Crystal & Symmetry & System & Method & Remark & Result \\
\hline
In2Al4P5As & P3m1 & - & PBEsol & - & lowest optical phonon frequency at Γ (imaginary shown as negative) 40.20 cm⁻¹; relative permittivity ε$_{r}$ (electronic contribution, averaged over directions) 9.299; zero-frequency electronic refractive index (directional average) 3.050; optical anisotropy Δn (n$_{e}$ − n$_{o}$) 0.029 \\
Ag$_{2}$ZnSiTe$_{4}$ & I$\bar{4}$, No. 82 & - & r2SCAN+rVV10 & - & crystallographic density D$_{x}$ 5.80 g/cm3; energy relative to competing phases 1 meV/atom; E$_{coh}$ per atom 3.05 eV/atom \\
CsCdBiBr$_{6}$ & P312, No. 149 & - & r2SCAN+D3(BJ) & - & lowest optical phonon frequency at Γ (imaginary shown as negative) 21.98 cm⁻¹; relative permittivity ε$_{r}$ (electronic contribution, averaged over directions) 3.267; zero-frequency electronic refractive index (directional average) 1.808; optical anisotropy Δn (n$_{e}$ − n$_{o}$) -0.181 \\
PtAu$_{2}$Ga$_{6}$ & Immm, No. 71 & - & r²SCAN & - & width of the hyperbolic region 0.00 eV; average interband contribution to Im(ε) in the 800–2500 nm range 29 \\
CaYSeS & R3m, No. 160 & (11$\bar{2}$0) surface, 4.0 Å film & PBEsol & - & density of states N(E) averaged over approximately E$_{F}$ ± 0.2 eV 0.791 states/eV per atom \\
Cs2Ca2BiSb & P4/nmm & - & HSE06 & - & calculated direct band gap 1.99 eV; calculated band-gap energy (incl. SOC) 1.55 eV \\
non-crystalline Al$_{2}$HfO$_{5}$ & - & interstitial Na (Na$_{\mathrm{i}}$), mean over sites, Fermi level at the valence band's top, against bcc Na & r²SCAN & the same calculation in HSE06 failed its lab check; a learned potential made the glass & ΔH$_{f}$ of the defect, charge state +1 -3.08 eV; ΔH$_{f}$ of the defect, charge state 0 1.20 eV \\
K$_{4}$H$_{3}$Cl & Cmmm, No. 65 & neutral H vacancy (VH) (site 1 of 2), 48-atom cell & GW (G0W0@r2SCAN) & doubtful & calculated width of the largest electronic gap close to E$_{F}$ 2.872 eV \\
LuCuTe2 & P3m1 & (10-12) surface & r²SCAN & - & γ$_{surf}$ 0.34 J/m² \\
BaCoO$_{2}$ & Cmcm, No. 63 & - & PBEsol & - & lowest optical phonon frequency at Γ (imaginary shown as negative) 75.57 cm⁻¹ \\
Cs4Ge2S7 & C2/c & - & r2SCAN+rVV10 & - & occupied S 3p band centre relative to the VBM -1.59 eV \\
Sc$_{4}$CuZn$_{2}$Ga & R$\bar{3}$m, No. 166 & - & r²SCAN & - & imaginary part of the interband dielectric function at 3 eV 14; imaginary part of the interband dielectric function at 5 eV 8.7 \\
Cs$_{2}$NaAsBr$_{5}$Cl & I4mm, No. 107 & - & r2SCAN-L & - & average volume per atom 33.0 Å³ per atom \\
Ta$_{3}$Nb$_{2}$Al & Cmmm, No. 65 & - & r²SCAN & - & imaginary part of the interband dielectric function at 3 eV 15; imaginary part of the interband dielectric function at 5 eV 14 \\
LiI & P6$_{3}$/mmc, No. 194 & - & r2SCAN+rVV10 & - & mean Li Bader volume 4.1 Å3; mean I Bader volume 48.7 Å3 \\
Y$_{2}$VRu$_{3}$ & P6$_{3}$/mmc, No. 194 & - & r²SCAN & - & imaginary part of the interband dielectric function at 0.5 eV 93; imaginary part of the interband dielectric function at 0.75 eV 72; imaginary part of the interband dielectric function at 1 eV 53; imaginary part of the interband dielectric function at 1.25 eV 53; imaginary part of the interband dielectric function at 1.5 eV 47; imaginary part of the interband dielectric function at 2 eV 31 \\